Computed values

| Formula | Method | Remark | Additive-assisted transition-state energy on oxide [eV] |
|---|---|---|---|
| HF with TFA additive at 160 °C, 1500 Pa | B3LYP-D3(BJ) | the pressure is the additive's, beside 1,000 Pa of HF | 0.26 |